Simulation summary

Crystal	Space group	Method	Remark	Result
Pb₂Zr₃O₈	C2/m	r2SCAN meta-GGA	-	volume of the conventional unit cell (26 atoms) 416.2 Å³
rock-salt PbTe	Fm-3m	GFN1-xTB (tight binding)	-	volume of the conventional unit cell 241.3 Å³; number of atoms in the cell 8
Tb₃Ir₂Ge₃	Cmcm	r2SCAN meta-GGA	-	volume of the conventional unit cell 646.1 Å³; number of atoms in the cell 32; volume per atom 20.19 Å³
CsAu₃O₂	P3̄m1	PBEsol+U	doubtful: it relaxed to a cell whose proportions differ from the given one's by over 8%	volume of the conventional unit cell 143.2 Å³; number of formula units Z 1
HfZrSnS₆	P3m1	PBE+D3(BJ)	-	volume of the conventional unit cell 197.2 Å³; number of formula units Z 1
WBe₂	P6₃/mmc	r2SCAN meta-GGA	-	volume of the conventional unit cell 249.4 Å³; number of formula units Z 8; volume per atom 10.39 Å³
MnCo2S4	P-1	SevenNet-0 (machine-learned potential)	not the ground state	volume of the conventional unit cell (Z = 1) 98.08 Å³; volume per atom 14.01 Å³
Sr₃EuMg₄Bi₈	Amm2	GGA-PBEsol	-	volume of the conventional unit cell (32 atoms) 969.9 Å³
Ca₅Al₆O₁₄	Cmc2₁	r2SCAN meta-GGA	-	volume of the conventional unit cell (Z = 4) 1272 Å³
BaSrZrTiO₆	Pmmm	GGA-PBEsol	-	volume of the conventional unit cell (10 atoms) 132.6 Å³; volume per atom 13.26 Å³
Nb₃VC₄	Pm3̄m	rev-vdW-DF2	-	volume of the conventional unit cell (Z = 1) 86.84 Å³
Mg₃Pd₃As₄	P4̄3m	GGA-PBEsol	-	volume of the conventional unit cell 208.5 Å³; number of formula units Z 1; volume per atom 20.85 Å³
Na₂VS₂F	C2/m	HSE06 hybrid DFT	-	volume of the conventional unit cell 197.8 Å³; number of atoms in the cell 12; volume per atom 16.48 Å³
PbCdGeS₄	I4̄	PET-OMat-S (machine-learned potential)	-	volume of the conventional unit cell 415.3 Å³; number of formula units Z 2; volume per atom 29.67 Å³
MgMo2Si2	P4/mbm	r2SCAN meta-GGA	-	volume of the conventional unit cell 145.0 Å³; number of atoms in the cell 10
columbite-type SnO₂	-	PET-OMat-S (machine-learned potential)	-	volume of the conventional unit cell 148.5 Å³; number of formula units Z 4; volume per atom 12.37 Å³
Li₂NiInF₇	Imma	PBE+U	-	volume of the conventional unit cell 560.6 Å³; number of atoms in the cell 44
Ga₂Al₂P₃Sb	R3m	r2SCAN meta-GGA	-	volume of the conventional unit cell (hexagonal axes, 24 atoms) 538.7 Å³
Ba2Ni5Sn4	C2/m	r2SCAN meta-GGA	-	volume of the conventional unit cell 493.2 Å³; number of atoms in the cell 22
P₄SO₇	P1̄	HSE06+D3	-	volume of the conventional unit cell 384.0 Å³; number of formula units Z 2
Al₃N₂P	Cmc2₁	GGA-PBEsol	-	volume of the conventional unit cell (24 atoms) 312.0 Å³
ordered Cd₀.₂₅Mg₀.₇₅Se	Amm2	PET-OMAD-S+D3(BJ) (machine-learned potential)	-	volume of the conventional unit cell (16 atoms) 429.0 Å³
rock-salt BaS	Fm3̄m	r2SCAN meta-GGA	-	volume of the conventional unit cell 265.3 Å³; number of atoms in the cell 8
Ba₃CdO₄	Cmmm	PBEsol+D3	-	volume of the conventional unit cell (16 atoms) 297.2 Å³; volume per atom 18.57 Å³
L12 Pt₃In	Pm3̄m	MACE-MPA-0 (machine-learned potential)	-	volume of the conventional unit cell 66.74 Å³; number of formula units Z 1; volume per atom 16.68 Å³
AgCu₇	P2/m	PET-OMat-S (machine-learned potential)	-	volume of the conventional unit cell (Z = 1) 100.9 Å³
AlIrV₂O₈	C2/m	r2SCAN+U	-	volume of the conventional unit cell 558.7 Å³; number of formula units Z 4; volume per atom 11.64 Å³
Be₂Zn₃S₂Te₃	R3m	HSE06 hybrid DFT	-	volume of the conventional unit cell (hexagonal axes) 684.0 Å³; number of formula units Z 3
C49 HfSi2	Cmcm	r2SCAN meta-GGA	-	volume of the conventional unit cell 194.3 Å³; number of formula units Z 4
ordered Sn₀.₅Si₀.₅O₂	I4̄m2	SevenNet-l3i5 (machine-learned potential)	-	volume of the conventional unit cell 138.7 Å³; number of atoms in the cell 12
BSb	F4̄3m	PBE+D3(BJ)	-	volume of the conventional unit cell 141.4 Å³; number of atoms in the cell 8
InGa₂AlO₆	R3	SevenNet-l3i5 (machine-learned potential)	-	volume of the conventional unit cell (hexagonal axes) 312.3 Å³; number of formula units Z 3